At the r2SCAN+U level, ScV2O6 in Cm (temperature: 100) (remark: without scattering by spins) shows a lattice thermal conductivity in its best direction at 100 K by the Boltzmann equation in r2SCAN+U of 11.38 W/(m K), a mean lattice thermal conductivity with one isotope of each element at 100 K by the Boltzmann equation in r2SCAN+U of 8.30 W/(m K), a lattice thermal conductivity along a at 100 K by the Boltzmann equation in r2SCAN+U of 7.25 W/(m K), a lattice thermal conductivity along b at 100 K by the Boltzmann equation in r2SCAN+U of 9.25 W/(m K) and a lattice thermal conductivity along c at 100 K by the Boltzmann equation in r2SCAN+U of 9.55 W/(m K).